With optB88-vdW, we obtain for CGe4Si3 (P3m1) a unit cell volume of 159.0 Å³, a number of formula units Z of 1 and a volume per atom of 19.87 Å³.

Calculations on CaCo2GeP (I4mm) with DFT-r2SCAN yield a unit cell volume of 148.3 Å³, a number of formula units Z of 2 and a volume per atom of 14.83 Å³.